Calculated properties

Formula  Space group  Theory  γ [mJ/(mol K²)]
ZrIrCoAl  F-43m, No. 216  PBEsol+DMFT  21.804